- Ba2ZnSn3 [Fmmm, No. 69]: r²SCAN volume of the unit cell (Z = 8) 1611 Å³
- MgScPtZn [F-43m, No. 216]: PBEsol volume of the unit cell (16 atoms) 266.5 Å³
- CaIrP [Pmc21]: PET-OMat-S (machine-learned potential) cell volume V 236.6 Å³, number of atoms in the cell 12, volume per atom 19.72 Å³
- ScTi5N3 [Imma, No. 74]: r²SCAN cell volume 470.9 Å³, number of atoms in the cell 36
- CaYPS [R3m, No. 160]: r²SCAN+rVV10 unit cell volume (hexagonal axes, Z = 3) 277.2 Å³, volume per atom 23.10 Å³
- Rb2NbVO6 [C2/m]: r²SCAN unit cell volume 687.2 Å³, number of atoms in the cell 40, volume per atom 17.18 Å³
- Hf2AlN MAX phase [P63/mmc, No. 194]: r²SCAN unit-cell volume 125.0 Å³, number of formula units Z 2
- Ca4LaO(BO3)3 (lanthanum calcium oxoborate) [Cm, No. 8]: r²SCAN volume of the conventional unit cell 465.1 Å³, number of formula units Z 2
- BaCaGa4P4 [P-3m1, No. 164]: PET-MAD-S 1.6 (machine-learned potential) volume of the unit cell 222.9 Å³, number of formula units Z 1
- Al3B3As4Sb2 [P3m1]: AM05 cell volume 237.4 Å³, number of formula units Z 1, volume per atom 19.78 Å³
- Sn5Si [P63/mcm, No. 193]: r²SCAN unit cell volume (Z = 4) 774.2 Å³
- Ba6CdBiSb [P-6, No. 174]: PBEsol unit cell volume (Z = 1) 377.3 Å³, volume per atom 41.92 Å³